Q: What does r²SCAN give for Zr4MnBi2 intermetallic (I4/mcm)?
A: The calculated band gap in the presence of spin-orbit coupling is 0.00 eV.

Q: What does r2SCAN+rVV10 shifted to the HSE06 gap give for BaHfCl6 (C2/c)?
A: The RI at 589 nm (43° from the c axis) is 1.84, the n_b(589 nm) is 1.84 and the RI at 589 nm (vibration direction 45° from a) is 1.87.

Task: estimate the r2SCAN shifted to the HSE06 gap result for rubidium sodium copper phosphide (RbNa2Cu3P2) (R-3m).
Answer: calculated absorption onset relative to the band gap 0.01 eV, optical absorption edge at 10 μm⁻¹ (direct transitions only) 1.99 eV, direct-transition absorption coefficient α(589 nm) 14 per μm and ideal solar cell efficiency for a 0.5 μm thick absorber with direct absorption only 32.8 %

Q: What does r²SCAN give for Ir 4f core-level photoemission in CoIrZn6 intermetallic (Pmm2) (reference: iridium, in space group 225)?
A: The binding energy relative to the Fermi level is 59.72 eV, the core-level binding energy shift is -1.08 eV, the initial-state core-level shift is -1.26 eV and the screening contribution to the core-level shift is 0.18 eV.

Task: estimate the r²SCAN result for SmAsO4 (I41/a) (at 600 K).
Answer: lattice thermal conductivity κ_L in the a direction 5.0 W m-1 K-1, κ_L,b 5.0 W m-1 K-1 and c-axis lattice thermal conductivity 3.6 W m-1 K-1

Task: estimate the r²SCAN result for lanthanum yttrium boride (LaYB12) (Fm-3m).
Answer: plasma frequency 5.83 eV, r.m.s. Fermi speed 10.5 ×10⁵ m/s and ρλ 15.7 ×10⁻¹⁶ Ω m²

Task: estimate the r²SCAN result for U2OsAl3 intermetallic (P63/mmc).
Answer: Fermi-level density of states 0.83 per eV per atom

Task: estimate the PET-OMat-S (machine-learned potential) result for Cr3N (P6322) (-4.5% biaxial strain in the (0001) plane).
Answer: ΔE vs. the undeformed cell 54.55 meV/atom and average in-plane stress (σ_xx + σ_yy)/2 (tensile > 0) -20.25 GPa

Q: What does r²SCAN give for Al2(HPO3)3·4H2O (P21)?
A: The pressure derivative of the band gap is 134 meV/GPa, the calculated ∂E_g/∂(ln V) is -4.08 eV, the calculated logarithmic volume derivative of the minimum direct bandgap is -4.21 eV and the bulk modulus B is 30.5 GPa.

Task: estimate the r2SCAN+rVV10 result for Ba4IrI2Br (P2/m).
Answer: DOS at the Fermi level (SOC included) 0.59 per eV per atom

Task: estimate the r²SCAN result for barium carbide (BaC2) (Cmcm).
Answer: calculated density 5.06 g/cm^3, signed distance to the hull of all other phases (positive above) 208 meV/atom, cohesive energy 5.68 eV per atom and N(E_F) 0.14 per eV per atom
In the lab, BaC2 (I4/mmm) shows a density of 3.9 g/cm³ (X-ray density).

Task: estimate the r²SCAN result for PrBi2O4I (P4/mmm).
Answer: principal EFG component V_zz at the Bi site -17.0 ×10²¹ V/m², EFG asymmetry parameter η at the Bi site 0.00, modulus of the bismuth nuclear quadrupole coupling e²Qq/h 174 MHz, highest nuclear quadrupole resonance frequency of bismuth 29.0 MHz, principal EFG component V_zz at the O site 7.68 ×10²¹ V/m² and EFG asymmetry parameter η at the O site 0.81

Task: estimate the r²SCAN result for NaTbP2S6 (P-1) (calculated at 300 K).
Answer: force from third-order IFCs as % of that from second-order IFCs at classical thermal displacements 17, 100 × τ_4ph⁻¹/τ_total⁻¹ for heat-carrying modes 16 and percentage of κ_lat carried by phonon coherences 22

Q: What does r²SCAN give for NbCoAuZn intermetallic (P4mm)?
A: The 3d orbital population per Zn atom (occupied states) is 10 and the occupied Zn 3d band center relative to the Fermi level is -7.48 eV.

Task: estimate the r2SCAN+rVV10 result for SrLaSeS (R3m).
Answer: L* 42, color coordinate a* 5, CIELAB yellow-blue coordinate b* 11 and CIE 1976 a,b chroma 12

Q: What does HSE06 give for Al4CO4 (Cmc21) (ε_[100] = -1%, uniaxial)?
A: The absorption edge at α = 10 μm⁻¹ is 6.397 eV, the reflectance at 589 nm is 7.187 %, the refractive index at 589 nm is 1.732, the extinction coefficient at 589 nm is 0.000, the refractive index at 193 nm is 2.091 and the extinction coefficient at 193 nm is 0.155.
Measurements on unstrained Al4CO4 (orthorhombic) find a refractive index of 2.01 (at 589 nm, greatest principal value).